Computed values

According to r²SCAN+rVV10, the (001) surface of ScNiAl2 [Cmcm] (13.3 Å film) has a surface energy of 2.25 J/m2.